Computed values

Q: What does r²SCAN+D3(BJ)-ATM give for the (11-20) RaAs2O6 surface [P-31m] (9.9 Å film)?
A: The surface energy is 0.8 J/m2.